r2SCAN+rVV10 run on Cs5PtO2Se [P4/mmm] finished: electrons per atom (filled shells, Se 4p) = 5.3, band centre from the valence band top (filled shells, Se 4p) = -1.82 eV